First-principles data

CrFeH (space group Pmma) by r2SCAN → volume of the unit cell 46.11 Å³, number of formula units Z 2
NaScW2O8 (space group P-3m1) by PBEsol → unit cell volume (Z = 1) 188.4 Å³
ZrAu2Al (space group P6_3/mmc) by SOGGA → unit cell volume (Z = 2) 143.7 Å³
SrPbLaTaO6 (space group Cm) by r2SCAN → unit cell volume 307.3 Å³, number of atoms in the cell 20